[r²SCAN] monoclinic titanium vanadium selenide TiV2Se4 (space group C2/m): E_hull = 28 meV per atom, cohesion energy = 4.59 eV atom⁻¹, ρ_calc = 5.57 g/cm^3
[r2SCAN with HSE06 band edges] brannerite-type CdV2O6 (space group C2/m), O vacancy, site 4i at 0.33 0 0.87 (remark: further charges may be stable): 300 K emission peak width (FWHM) for capture of a VBM hole by the +1 charge state = 0.49 eV